Simulation summary

Q: What does r2SCAN meta-GGA give for tetragonal LaSeF?
A: The unit cell volume (Z = 2) is 123.5 Å³.

Task: estimate the r2SCAN+rVV10 result for Sc₂Ge₅Te₉ (P31m).
Answer: unit cell volume 481.3 Å³ and number of formula units Z 1